DFT results

With r2SCAN meta-GGA, we obtain for cubic AlO6Sr2V (space group Fm-3m, #225) an electron Frohlich coupling of 2.60, an electron polaron binding of 226 meV, an electron polaron mass of 2.9 m_e, a hole Frohlich coupling of 2.50, a hole polaron binding of 217 meV and a hole polaron mass of 2.9 m_e.
Calculations on cubic AlBa2O6Sb (space group Fm-3m, #225) with r2SCAN meta-GGA yield an electron Frohlich coupling of 1.34, an electron polaron binding of 99 meV, an electron polaron mass of 0.36 m_e, a hole Frohlich coupling of 3.23, a hole polaron binding of 244 meV and a hole polaron mass of 3.6 m_e.
Calculations on orthorhombic AlBaH5 (space group Pna21, #33) with r2SCAN meta-GGA yield an electron Frohlich coupling of 2.04, an electron polaron binding of 168 meV, an electron polaron mass of 1.0 m_e, a hole Frohlich coupling of 2.12, a hole polaron binding of 177 meV and a hole polaron mass of 1.2 m_e.
With r2SCAN meta-GGA, we obtain for CsClO4 (space group Pnma) an electron Frohlich coupling of 5.84 and a mean longitudinal polar phonon of 20 meV.
With r2SCAN meta-GGA, we obtain for rhombohedral HoLiS2 (space group R-3m, #166) an electron Frohlich coupling of 1.69, an electron polaron binding of 74 meV, an electron polaron mass of 0.66 m_e, a hole Frohlich coupling of 2.79, a hole polaron binding of 124 meV and a mean longitudinal polar phonon of 43 meV.
With r2SCAN meta-GGA, we obtain for Cs2Mg(H2P2O7)2·2H2O (space group P-1) an electron Frohlich coupling of 3.45, an electron polaron binding of 179 meV, an electron polaron mass of 1.1 m_e, a hole Frohlich coupling of 31.3 and a mean longitudinal polar phonon of 49 meV.
With r2SCAN meta-GGA, we obtain for orthorhombic BaN8Si6 (space group Imm2, #44) an electron Frohlich coupling of 2.36, an electron polaron binding of 154 meV, an electron polaron mass of 1.9 m_e, a hole Frohlich coupling of 3.04, a hole polaron binding of 201 meV and a hole polaron mass of 4.0 m_e.
With r2SCAN meta-GGA, we obtain for SrAl12O19 (space group P63mc) an electron Frohlich coupling of 1.98, an electron polaron binding of 179 meV, an electron polaron mass of 0.66 m_e and a mean longitudinal polar phonon of 88 meV.
Calculations on tetragonal ordered BeTe0.5Se0.5 (space group P-4m2, #115) with r2SCAN meta-GGA yield an electron Frohlich coupling of 0.301, an electron polaron binding of 19 meV, an electron polaron mass of 0.36 m_e, a hole Frohlich coupling of 0.347, a hole polaron binding of 22 meV and a hole polaron mass of 0.42 m_e.
Calculations on SeS2 (space group P1) with r²SCAN+rVV10 and r²SCAN yield an electron Frohlich coupling of 0.215, an electron polaron binding of 3.6 meV, an electron polaron mass of 0.70 m_e and a mean longitudinal polar phonon of 17 meV.
Calculations on alpha-Cl2Mg with r²SCAN+rVV10 and r²SCAN yield an electron Frohlich coupling of 1.75, an electron polaron binding of 81 meV, an electron polaron mass of 0.53 m_e, a hole Frohlich coupling of 4.61, a hole polaron binding of 225 meV and a mean longitudinal polar phonon of 45 meV.
With r2SCAN meta-GGA, we obtain for monoclinic As3Sr2Zn2 (space group C2/m, #12) an electron Frohlich coupling of 0.411, an electron polaron binding of 9.7 meV, an electron polaron mass of 0.22 m_e, a hole Frohlich coupling of 0.632, a hole polaron binding of 15 meV and a hole polaron mass of 0.42 m_e.
With r2SCAN meta-GGA, we obtain for ZnAlAsSe (space group R3m) an electron Frohlich coupling of 0.276, an electron polaron binding of 9.9 meV, an electron polaron mass of 0.15 m_e, a hole Frohlich coupling of 0.528, a hole polaron binding of 19 meV and a hole polaron mass of 0.54 m_e.
With r2SCAN meta-GGA, we obtain for monoclinic BiFMoO4 (space group C2/m, #12) an electron Frohlich coupling of 6.80, a hole Frohlich coupling of 4.62, a hole polaron binding of 225 meV, a hole polaron mass of 4.6 m_e and a mean longitudinal polar phonon of 46 meV.
With r²SCAN+rVV10 and r²SCAN, we obtain for monoclinic Ga2SeTe2 (space group Cc, #9) an electron Frohlich coupling of 0.268, an electron polaron binding of 5.8 meV, an electron polaron mass of 0.14 m_e, a hole Frohlich coupling of 0.497, a hole polaron binding of 11 meV and a mean longitudinal polar phonon of 21 meV.
Calculations on NASICON-type LiO12P3Ti2 with r2SCAN meta-GGA yield an electron Frohlich coupling of 10.0, a hole Frohlich coupling of 4.07, a hole polaron binding of 378 meV, a hole polaron mass of 6.2 m_e and a mean longitudinal polar phonon of 88 meV.
With r2SCAN meta-GGA, we obtain for β-B2HfO5 an electron Frohlich coupling of 3.68, an electron polaron binding of 332 meV, a hole Frohlich coupling of 4.94, a hole polaron binding of 453 meV and a mean longitudinal polar phonon of 86 meV.
Calculations on Ca2Ga2O5 (space group Ima2) with r2SCAN meta-GGA yield an electron Frohlich coupling of 1.68, an electron polaron binding of 116 meV, an electron polaron mass of 0.46 m_e, a hole Frohlich coupling of 3.86, a hole polaron binding of 280 meV and a mean longitudinal polar phonon of 68 meV.
Calculations on monoclinic GeO6Pd2 (space group C2/m, #12) with r²SCAN+rVV10 and r²SCAN yield an electron Frohlich coupling of 0.775, an electron polaron binding of 54 meV, an electron polaron mass of 1.2 m_e, a hole Frohlich coupling of 1.30, a hole polaron binding of 91 meV and a hole polaron mass of 3.5 m_e.
With r²SCAN+rVV10 and r²SCAN, we obtain for CdMoTeO6 (space group P-421m) an electron Frohlich coupling of 4.29, an electron polaron binding of 230 meV, an electron polaron mass of 6.9 m_e and a mean longitudinal polar phonon of 51 meV.
With r2SCAN meta-GGA, we obtain for monoclinic FO10Si3Y3 (space group P21/c, #14) an electron Frohlich coupling of 2.65, an electron polaron binding of 183 meV, an electron polaron mass of 1.1 m_e and a mean longitudinal polar phonon of 66 meV.
With r2SCAN meta-GGA, we obtain for Cd2SnSiP4 (space group I-4) an electron Frohlich coupling of 0.156, an electron polaron binding of 6.0 meV, an electron polaron mass of 0.15 m_e, a hole Frohlich coupling of 0.316, a hole polaron binding of 12 meV and a mean longitudinal polar phonon of 38 meV.
With r2SCAN meta-GGA, we obtain for monoclinic GeIn2Li2S6 (space group Cc, #9) an electron Frohlich coupling of 1.36, an electron polaron binding of 47 meV, an electron polaron mass of 0.57 m_e, a hole Frohlich coupling of 2.14, a hole polaron binding of 76 meV and a hole polaron mass of 1.7 m_e.
With r²SCAN+rVV10 and r²SCAN, we obtain for monoclinic Cl6Rb3Tl (space group P21/c, #14) an electron Frohlich coupling of 5.55, a hole Frohlich coupling of 10.0 and a mean longitudinal polar phonon of 18 meV.